Zn3CdTe4 in P-43m, nitrogen on the tellurium site, under the most favorable growth conditions for the defect; r2SCAN+rVV10 with HSE06 band edges; defect formation enthalpy with the Fermi energy at midgap 1.91 eV
Ba3P2Se8 in P21/c, La on Ba's site, site 4e at 0.25 0.07 0.47, in the growth that favours it most; r2SCAN+rVV10 with HSE06 band edges (remark: further charges may be stable); defect formation enthalpy with the Fermi energy at midgap 0.97 eV
β-Lu2Si2O7, chlorine on the oxygen site, Wyckoff 8j, (x, y, z) = (0.24, 0.15, 0.22), defect E_f minimized over growth conditions; r2SCAN with HSE06 band edges; defect formation enthalpy with the Fermi energy at midgap 1.59 eV
CuAg2AsO4 in P1, copper monovacancy, under the most favorable growth conditions for the defect; r2SCAN with HSE06 band edges (remark: further charges may be stable); defect formation enthalpy with the Fermi energy at midgap 0.51 eV
Sn3TeSe8 in R-3m, fluorine on the selenium site, Wyckoff site 18h, x = 0.16, y = 0.84, z = 0.08, growth conditions giving the lowest defect formation energy; r2SCAN+rVV10 with HSE06 band edges; defect formation enthalpy with the Fermi energy at midgap 0.29 eV
SrZn2As2O8 in P2_1/c, arsenic monovacancy, 4e position (0.45, 0.7, 0.06), grown under conditions most conducive to this defect; r2SCAN with HSE06 band edges; defect formation enthalpy with the Fermi energy at midgap 6.25 eV
ScBi3O6 in R-3, zirconium on the scandium site, Wyckoff position 3b at (0, 0, 0.5), most favourable chemical potential limit for the defect; r2SCAN with HSE06 band edges (remark: further charges may be stable); defect formation enthalpy with the Fermi energy at midgap -0.22 eV
Al3GaN4 in Pmn2_1, holmium on the gallium site, under the most favorable growth conditions for the defect; r2SCAN with HSE06 band edges; defect formation enthalpy with the Fermi energy at midgap 1.75 eV
MgSiAsP in Cc, As on P's site, in the growth that favours it most; r2SCAN with HSE06 band edges; defect formation enthalpy with the Fermi energy at midgap 0.02 eV
AlIn7As8 in F-43m, aluminum monovacancy, under the most favorable growth conditions for the defect; r2SCAN+rVV10 with HSE06 band edges (remark: further charges may be stable); defect formation enthalpy with the Fermi energy at midgap 2.51 eV
AlAgSiSe4 in I-4, selenium monovacancy, under the most favorable growth conditions for the defect; r2SCAN+rVV10 with HSE06 band edges; defect formation enthalpy with the Fermi energy at midgap 1.73 eV
Ba2Si3O8 in P2_1, chlorine on the oxygen site, Wyckoff 2a (0.5, 0.36, 0.71), at the chemical potential limit that most favors the defect; r2SCAN with HSE06 band edges; defect formation enthalpy with the Fermi energy at midgap 3.31 eV
TiMg4N4 in P-1, magnesium monovacancy, 2i, frac. coords. 0.24 0.98 0.09, growth conditions minimizing the defect's E_form; r2SCAN with HSE06 band edges; defect formation enthalpy with the Fermi energy at midgap 4.04 eV
In5Ba2P5 in Pnma, carbon on the phosphorus site, growth environment most conducive to this defect, lattice site 4c (0.3, 0.25, 0.12); r2SCAN+rVV10 with HSE06 band edges; defect formation enthalpy with the Fermi energy at midgap 2.37 eV
AlZn2AgSe4 in I-42m, strontium on the silver site, under the most favorable growth conditions for the defect; r2SCAN with HSE06 band edges; defect formation enthalpy with the Fermi energy at midgap 1.77 eV
Mo4Y2O15 in P2_1/c, molybdenum on the yttrium site, under the most favorable growth conditions for the defect; r2SCAN with HSE06 band edges (remark: further charges may be stable); defect formation enthalpy with the Fermi energy at midgap 1.06 eV
chalcopyrite GaCuTe2, fluorine on the tellurium site, under the most favorable growth conditions for the defect; r2SCAN+rVV10 with HSE06 band edges (remark: further charges may be stable); defect formation enthalpy with the Fermi energy at midgap 2.16 eV
BaB2F8 in C2/m, interstitial hydrogen atom, under the most favorable growth conditions for the defect; r2SCAN with HSE06 band edges; defect formation enthalpy with the Fermi energy at midgap 1.86 eV
chalcopyrite MgSnAs2 in I-42d, Fe on Sn's site, in the growth that favours it most; r2SCAN+rVV10 with HSE06 band edges; defect formation enthalpy with the Fermi energy at midgap 1.57 eV
MgAl2Se4 in R-3m, interstitial H, in the growth that favours it most; r2SCAN+rVV10 with HSE06 band edges; defect formation enthalpy with the Fermi energy at midgap 1.31 eV
Cd2ZnSe3 in Imm2, Fe on Zn's site, in the growth that favours it most; r2SCAN+rVV10 with HSE06 band edges; defect formation enthalpy with the Fermi energy at midgap 0.36 eV
15R-ZnS in R3m, Zn vacancy, site 3a at 0 0 0, in the growth that favours it most; r2SCAN with HSE06 band edges (remark: further charges may be stable); defect formation enthalpy with the Fermi energy at midgap 1.08 eV
BaAgP3O9 in P212121, Tb on Ag's site, in the growth that favours it most; r2SCAN with HSE06 band edges (remark: further charges may be stable); defect formation enthalpy with the Fermi energy at midgap 3.98 eV
Sn2Ba3O7 in I4/mmm, oxygen self-interstitial, under the most favorable growth conditions for the defect; r2SCAN with HSE06 band edges (remark: further charges may be stable); defect formation enthalpy with the Fermi energy at midgap 2.03 eV
FeAl3 in P42/mnm, C on Al's site, site 4c at 0 0.5 0, in the growth that favours it most; r2SCAN with HSE06 band edges; defect formation enthalpy with the Fermi energy at midgap 3.08 eV
Mg6GeO8 in Fm-3m, magnesium self-interstitial, under the most favorable growth conditions for the defect; r2SCAN with HSE06 band edges (remark: further charges may be stable); defect formation enthalpy with the Fermi energy at midgap 0.03 eV
AlInSb2 in I-42d, antimony on the aluminum site, under the most favorable growth conditions for the defect; r2SCAN+rVV10 with HSE06 band edges; defect formation enthalpy with the Fermi energy at midgap 1.47 eV
CaP4O11 in Cmce, F on O's site, site 8f at 0 0.13 0.4, in the growth that favours it most; r2SCAN with HSE06 band edges; defect formation enthalpy with the Fermi energy at midgap 1.00 eV
BaGeTeO6 in P-6c2, potassium on the barium site, under the most favorable growth conditions for the defect; r2SCAN with HSE06 band edges; defect formation enthalpy with the Fermi energy at midgap 0.59 eV
CuPN2 in I-42d, interstitial hydrogen atom, chemical potential limit: equilibrium with host decomposition phases; r2SCAN with HSE06 band edges (remark: further charges may be stable); defect formation enthalpy with the Fermi energy at midgap 2.38 eV
BiO4N in Pcca, interstitial lithium atom, chemical potential limit: equilibrium with host decomposition phases; r2SCAN+rVV10 with HSE06 band edges (remark: further charges may be stable); defect formation enthalpy with the Fermi energy at midgap 0.78 eV
stannite Ag2CdGeSe4 in I-42m, F on Se's site, in the growth that favours it most; r2SCAN+rVV10 with HSE06 band edges (remark: further charges may be stable); defect formation enthalpy with the Fermi energy at midgap 1.08 eV